* HfZrO4 in Cmmm, no. 65: PET-OMat-S (machine-learned potential) unit cell volume (12 atoms) 154.7 Å³, volume per atom 12.89 Å³
* Cu2SiSe2S in Imm2, no. 44: r2SCAN+rVV10 unit cell volume 231.0 Å³, number of atoms in the cell 12, volume per atom 19.25 Å³
* hexagonal-diamond Ge in P63/mmc: r2SCAN unit cell volume (4 atoms) 91.28 Å³
* cubic ZnS: LDA unit cell volume 151.6 Å³, number of formula units Z 4
* AgTi4 in I4/mmm: PET-OMat-S (machine-learned potential) volume of the unit cell (10 atoms) 172.8 Å³
* HfZrSn2As2 in Pmma, no. 51: r2SCAN unit cell volume 259.0 Å³, number of formula units Z 2
* Ga5AlP6 in P3m1, no. 156: PBEsol unit cell volume (12 atoms) 241.8 Å³
* MgNiCu in Imma, no. 74: PET-OMat-S (machine-learned potential) volume of the conventional unit cell (12 atoms) 164.6 Å³
* TlLuS2 in R-3m: HSE06+D3 volume of the unit cell (hexagonal axes) 288.7 Å³, number of atoms in the cell 12
* Hf2WC3 in P-3m1, no. 164: PBEsol unit cell volume 68.65 Å³, number of atoms in the cell 6
* ZrNb2O7 in P2/c, no. 13: r2SCAN+rVV10 cell volume 258.6 Å³, number of formula units Z 2
* Pt5Se7Te3 in Cm, no. 8: rVV10 unit cell volume (30 atoms) 693.5 Å³
* Hg2Pt2Ga in Immm, no. 71: r2SCAN volume of the conventional unit cell 189.4 Å³, number of formula units Z 2
* Ga3Al3P4As2 in Pmm2, no. 25: r2SCAN unit-cell volume 253.8 Å³, number of atoms in the cell 12
* CoPt5 in Cmmm, no. 65: PBEsol cell volume (Z = 2) 172.9 Å³, volume per atom 14.41 Å³
* Fe5As in Cmmm, no. 65: r2SCAN unit cell volume 147.6 Å³, number of atoms in the cell 12, volume per atom 12.30 Å³
* Cu4In2SnBi in Pmm2: SG4 conventional cell volume (Z = 1) 149.8 Å³
* CsYIn2BrCl5 in P1: r2SCAN volume of the conventional unit cell 362.6 Å³, number of atoms in the cell 10
* K3AgMnCl6 in R-3c: r2SCAN+U+rVV10 volume of the unit cell (hexagonal axes) 1680 Å³, number of atoms in the cell 66, volume per atom 25.46 Å³
* MgPt4Pd4 in I4/mmm, no. 139: EAM (force field) volume of the conventional unit cell (18 atoms) 273.6 Å³
* La2Ir2AsPO2 in P4mm, no. 99: r2SCAN volume of the unit cell 142.2 Å³, number of atoms in the cell 8, volume per atom 17.78 Å³
* Te in Pmc21, no. 26: PBEsol (remark: doubtful) volume of the conventional unit cell 124.4 Å³, number of atoms in the cell 4
* OsAsSe in P21/c, no. 14: PET-MAD-S 1.6 (machine-learned potential) unit cell volume (12 atoms) 214.5 Å³
* Zr2AlN in C2/m, no. 12: SevenNet-0 (machine-learned potential) unit cell volume 133.6 Å³, number of atoms in the cell 8, volume per atom 16.70 Å³
* Sc3Te in Pm-3n, no. 223: PBE unit-cell volume 185.5 Å³, number of atoms in the cell 8
* ZrAsTe in Immm, no. 71: r2SCAN+rVV10 conventional cell volume (Z = 4) 285.0 Å³
* L12 FePd3 in Pm-3m, no. 221: revPBE cell volume V (Z = 1) 60.06 Å³
* C8H4K2O4 in P21/c: r2SCAN+rVV10 cell volume V (36 atoms) 421.6 Å³, volume per atom 11.71 Å³
* Ga5NSb4 in Cm, no. 8: r2SCAN conventional cell volume 489.0 Å³, number of formula units Z 2, volume per atom 24.45 Å³
* Mn3Zn2Ge5 in P3, no. 143: r2SCAN volume of the conventional unit cell (Z = 7) 1214 Å³
* CdCoO2 in P4/mmm, no. 123: r2SCAN cell volume V (4 atoms) 46.42 Å³
* Li2CaCrO4 in I-42m, no. 121: r2SCAN+U unit-cell volume 172.6 Å³, number of atoms in the cell 16